1. orthorhombic Er2HfS5 (Pnma): r2SCAN strongest IR peak position 202 cm-1, integrated intensity of the strongest infrared absorption band 964 km/mol, total integrated IR intensity 3775 km/mol, highest longitudinal-optic (LO) polar mode frequency 374 cm-1
2. beta-La2WO6 (P212121): r2SCAN strongest IR peak position 266 cm-1, integrated intensity of the strongest infrared absorption band 767 km/mol, total integrated IR intensity 10771 km/mol, highest longitudinal-optic (LO) polar mode frequency 884 cm-1
3. BaYCuFeO5 (P4mm): PBEsol+U strongest IR peak position 306 cm-1, integrated intensity of the strongest infrared absorption band 2788 km/mol, total integrated IR intensity 6929 km/mol, highest longitudinal-optic (LO) polar mode frequency 662 cm-1
4. K3MoO3(PO4) (C2/m): r2SCAN strongest IR peak position 837 cm-1, integrated intensity of the strongest infrared absorption band 901 km/mol, total integrated IR intensity 5777 km/mol, highest longitudinal-optic (LO) polar mode frequency 1184 cm-1